DFT results

Cu₃Ag (No. 139) | r²SCAN | electron occupation of the 3d subshell per copper atom: 9.8 | band center ε_3d − EF of occupied Cu states: -2.77 eV | electron occupation of the 4d subshell per silver atom: 9.8 | band center ε_4d − EF of occupied Ag states: -5.44 eV
Mg₃NiAg₂In₃ (No. 189) | r²SCAN | electron occupation of the 5p subshell per indium atom: 2.8 | band center ε_5p − EF of occupied In states: -3.10 eV